[GFN1-xTB (tight binding)] B4P2AsSb (Pmm2, orthorhombic) (remark: without LO-TO splitting): ω_max(Γ) = 743 1/cm
[r2SCAN with HSE06 band edges] film of NiGe on 3C-SiC(001) (remark: this method failed its lab check): n-type Schottky barrier height = 0.60 eV, p-type Schottky barrier height = 1.62 eV
[PBEsol] IrRh3P4S4 (R3, rhombohedral): vL (polycrystal) = 7.058 km/s, shear sound speed (polycrystalline) = 4.114 km/s, Debye temperature from elastic constants = 553.4 K
[r2SCAN+U] Zn2MnTaO6 (P1, triclinic): Pugh's ratio B/G = 2.31, vl = 6.28 km/s, transverse acoustic velocity = 3.29 km/s, average acoustic velocity = 3.68 km/s, Debye temperature = 497 K, amorphous limit of the lattice thermal conductivity = 1.5 W/mK
[r2SCAN + SOC] BaAg2Te2 (P-3m1, trigonal): VB split-off energy = 0.61 eV, spin splitting ΔEVB = 0.00 meV, valence-band spin-splitting strength αv = 0.00 eV Å, magnitude of the conduction-band spin splitting = 0.00 meV, conduction band spin splitting parameter αc = 0.00 eV Å
[r2SCAN+rVV10 with HSE06 band edges] TiGeTe6 (C2/m, monoclinic), oxygen substitutional on tellurium (OTe), 4i site at (0.37, 0, 0.54), under the growth conditions most favorable for the defect: E_f(q = 0, EF = E_VBM) = 2.29 eV, E_f(q = -2, EF = E_VBM) = 3.50 eV
[r2SCAN] TiNiAs (Pnma): rigidity modulus = 72 GPa, tensile modulus = 190 GPa
[HSE06] TiNbMoRu (F-43m, cubic): wavenumber of the lowest-lying optical phonon at the Brillouin zone centre (negative if imaginary) = 201.9 1/cm
[HSE06] diamond cubic Si, antimony–bismuth complex (SbSi–BiSi): pairing energy ((Bi_{Si}–Sb_{Si}) (q = +2) formed from Bi_{Si} (q = +1) + Sb_{Si} (q = +1), isolated defects minus complex) = -0.50 eV, pairing energy ((Bi_{Si}–Sb_{Si}) (q = +1) formed from Bi_{Si} (q = 0) + Sb_{Si} (q = +1), isolated defects minus complex) = -0.19 eV, pairing energy ((Bi_{Si}–Sb_{Si}) (q = 0) formed from Bi_{Si} (q = 0) + Sb_{Si} (q = +1) + e⁻, isolated defects minus complex) = 0.09 eV
[r2SCAN+U] mottramite (PbCuVO4(OH)): vanadium 3d occupation number per atom = 2.9, barycentre of the filled part of the V 3d band referenced to the valence band edge Ev = -3.32 eV, oxygen 2p occupation number per atom = 4.9, barycentre of the filled part of the O 2p band referenced to the valence band edge Ev = -2.72 eV, hydrogen 1s occupation number per atom = 0.3, barycentre of the filled part of the H 1s band referenced to the valence band edge Ev = -6.36 eV
[r2SCAN] TaMoCo4 (F-43m, cubic): magnetisation μ0M = 1.17 T, electron spin polarisation at εF = 9 %
[r2SCAN+rVV10] BiGeTe3 (C2/m): Pugh's ratio B/G = 1.55, vl = 2.89 km/s, transverse acoustic velocity = 1.70 km/s, average acoustic velocity = 1.89 km/s, Debye temperature = 177 K, amorphous limit of the lattice thermal conductivity = 0.35 W/mK
[r2SCAN] Bi(TeO3)F (Pca21): rigidity modulus = 24.3 GPa, tensile modulus = 64.2 GPa, Poisson's ratio ν = 0.32, D_calc = 7.35 g/cc, K = 59.8 GPa, universal anisotropy index (5G_V/GR + KV/KR − 6) = 1.8
[r2SCAN+rVV10] ZnSiAs2(100)/BeTe(100), coincidence cell 2: W_sep = 2.39 J/m2, shortest cross-interface distance d_min = 2.24 angstrom
[r2SCAN] Ca2Pd3PtSb4 (P-4m2, tetragonal): reflectance at 450 nm = 35 %, reflectance at 550 nm = 43 %, reflectance at 633 nm = 60 %, reflectance at 650 nm = 63 %
[r2SCAN+D3(BJ)] V2Te (P4/nmm), on the lattice of Ta2Te (remark: doubtful: a control may not isolate what it is meant to, or may not be quite as described): wavenumber of the lowest-lying optical phonon at the Brillouin zone centre (negative if imaginary) = -66.54 1/cm
[r2SCAN] La2FePdSi4 (Amm2, orthorhombic): palladium 4d occupation number per atom = 9.2, normalized first moment of the occupied Pd 4d projected density of states about EF = -3.96 eV, silicon 3p occupation number per atom = 2.9, normalized first moment of the occupied Si 3p projected density of states about EF = -3.41 eV
[HSE06] Ba3ZnON2 (P4/mmm, tetragonal), oxygen-on-nitrogen antisite defect (ON) (remark: further charges may be stable): (+1/0) defect level above the top of the valence band = 1.29 eV, donor ionization energy (+1/0) = 0.00 eV
[r2SCAN+rVV10] ZrSi2(010)/ScTaO4(110): shortest film–substrate distance = 2.10 angstrom
[r2SCAN+rVV10] CaZrO3(010)/BiOI(001): W_sep = 0.38 J/m2, shortest film–substrate distance = 3.34 angstrom, interface dipole (ID) = 0.67 eV
[r2SCAN+rVV10] C6H11O5N (P1): conduction-band density-of-states effective mass = 5.9 m_0, NC (300 K) = 3.6e+20 per cm³, energy separation to the next conduction band = 0.97 eV, hole effective mass = 7.3 m_0, effective hole mass for density of states calculations = 9.0 m_0, effective density of states at the valence band edge at 300 K = 6.8e+20 per cm³
[r2SCAN+U] Ba2CrF6 (P21/c): TN = 1.0 K, mean-field ordering temperature = 1.5 K, asymptotic Curie temperature = -1.0 K, magnon bandwidth = 0.21 meV, maximum magnon velocity = 0.12 km/s, lowest spin-wave speed c_min = 0.07 km/s
[r2SCAN] NaV4O8 (Cm, monoclinic): volume = 10.9 Å3/atom
[r2SCAN] SrAuZn2Si (I4mm, tetragonal) (remark: metallic, and in good metals electrons carry most of the heat): Pugh's ratio B/G = 1.97, vl = 4.19 km/s, transverse acoustic velocity = 2.31 km/s, average acoustic velocity = 2.57 km/s, Debye temperature = 283 K, amorphous limit of the lattice thermal conductivity = 0.67 W/mK